First-principles data

GaCrVO4 [Imma] by r2SCAN+U -> volumetric mass density 5.42 g/cm³, ΔE vs. competing phases 8 meV per atom
Dy<sub>2</sub>O<sub>2</sub>Se [No. 164] by DFT-r2SCAN -> volumetric mass density 8.43 g/cm³, ΔE vs. competing phases -98 meV per atom
KRbSe [No. 216] by r2SCAN+rVV10 -> volumetric mass density 2.83 g/cm³, ΔE vs. competing phases 34 meV per atom, energy of cohesion 2.75 eV atom⁻¹
As<sub>2</sub>Ba<sub>2</sub>Mn<sub>4</sub>Te<sub>3</sub> [No. 139] by r2SCAN+rVV10 -> volumetric mass density 5.64 g/cm³, energy of cohesion 3.91 eV atom⁻¹
Na2PdPb [F-43m] by DFT-PBE -> volumetric mass density 6.74 g/cm³, energy of cohesion 2.38 eV atom⁻¹, total DOS at the Fermi energy 0.46 per eV per atom
Li5Ca2Zr3N7 [R3m] by DFT-r2SCAN -> volumetric mass density 4.26 g/cm³, ΔE vs. competing phases 49 meV per atom, energy of cohesion 4.96 eV atom⁻¹
La3Rh5B3 [Pmm2] by DFT-r2SCAN -> volumetric mass density 8.51 g/cm³, energy of cohesion 5.92 eV atom⁻¹, total DOS at the Fermi energy 0.33 per eV per atom
B<sub>2</sub>BaMoO<sub>6</sub> [No. 2] by r2SCAN+U -> volumetric mass density 4.58 g/cm³, ΔE vs. competing phases 26 meV per atom